Li2AlCrO4 (space group R-3m) by r2SCAN+U → unit cell volume (hexagonal axes, Z = 3) 202.1 Å³
AgPd2As (space group #225) by GAM → unit cell volume (16 atoms) 266.4 Å³
Fe2GeO5 (space group #44) by r2SCAN+U → unit cell volume 177.4 Å³, number of atoms in the cell 16, volume per atom 11.09 Å³
ScIn2YO6 (space group #1) by SevenNet-0 (machine-learned potential) → unit cell volume 274.9 Å³, number of formula units Z 2
NbKO3 (space group #12) by SevenNet-0 (machine-learned potential) → unit cell volume 326.3 Å³, number of atoms in the cell 20
Ga2N (space group #166) by r2SCAN+SOC → unit cell volume (hexagonal axes, 18 atoms) 224.0 Å³
BiSnCu8Ba4As6 (space group #121) by GAM → unit cell volume 909.4 Å³, number of atoms in the cell 40
Ba2Sr2Ti2Se5S3 (space group P1) by HSE06 → unit cell volume (14 atoms) 414.5 Å³
PdRh2Zr (space group #123) by PET-OMAD-S (machine-learned potential) → unit cell volume 60.24 Å³, number of atoms in the cell 4, volume per atom 15.06 Å³
LiKCsSb (space group #164) by HSEsol → unit cell volume (Z = 2) 300.4 Å³
BeLi6O4 (space group #137) by r2SCAN → unit cell volume 170.7 Å³, number of atoms in the cell 22, volume per atom 7.760 Å³
Pb2HgSr4 (space group #166) by r2SCAN → unit cell volume (hexagonal axes, Z = 3) 792.3 Å³
C40 TaSi2 by PET-OMAD-S (machine-learned potential) → unit cell volume (Z = 3) 128.8 Å³, volume per atom 14.31 Å³
SnTc2U (space group #194) by PBE → unit cell volume 161.8 Å³, number of atoms in the cell 8
BiBa3NaO6 (space group #167) by MACE-MPA-0 (machine-learned potential) → unit cell volume (hexagonal axes) 1194 Å³, number of formula units Z 6
Co4La3Ge4 (space group #12) by r2SCAN → unit cell volume 437.6 Å³, number of formula units Z 2
anti-K2NiF4-type Bi2Ca4O by SevenNet-l3i5+D3(BJ) (machine-learned potential) → unit cell volume (Z = 2) 360.6 Å³, volume per atom 25.76 Å³
Ti2TaRu3Ge3 (space group Amm2) by PBE → unit cell volume 275.9 Å³, number of formula units Z 2
ZrHfSr2F12 (space group #21) by HSE06 → unit cell volume 441.5 Å³, number of formula units Z 2
USb (space group R-3m) by r2SCAN+rVV10 → unit cell volume (hexagonal axes) 185.8 Å³, number of formula units Z 3, volume per atom 30.97 Å³
LaFAt2 (space group #160) by rev-vdW-DF2 → unit cell volume (hexagonal axes, 12 atoms) 392.0 Å³, volume per atom 32.66 Å³
BaTm2ZnO5 (space group Pnma) by LDA → unit cell volume (36 atoms) 455.4 Å³
rock-salt TiC (space group Fm-3m) by PBE → unit cell volume (Z = 4) 81.30 Å³
BaSr2I6 (space group R-3m) by r2SCAN+rVV10 → unit cell volume (hexagonal axes) 1274 Å³, number of atoms in the cell 27